DFT results

| Formula | Space group | measured | Theory | Remark | Result |
|---|---|---|---|---|---|
| Ti3Sn | Pm-3m | Ti3Sn (P63/mmc): density = 6 g/cm³ | r2SCAN | - | density 5.91 g/cm³; energy above competing phases 41 meV/atom; cohesive energy 4.63 eV/atom; states at Fermi level 0.84 per eV per atom |
| amorphous Ge44Te56 oxide | - | - | r2SCAN+rVV10 | a learned potential made the glass | density 5.057 g/cm³; Young's modulus 52.557 GPa; mean coordination of the cations 4.172; mean bond length 1.871 Å; formation energy -1.365 eV/atom |
| La2PtO4 | Cmce | - | r2SCAN | - | density 8.35 g/cm³; energy above competing phases 36 meV/atom; cohesive energy 6.37 eV/atom |
| Ba4ZrTi3O12 | I4mm | - | r2SCAN | - | density 6.06 g/cm³; energy above competing phases 7 meV/atom; cohesive energy 6.55 eV/atom |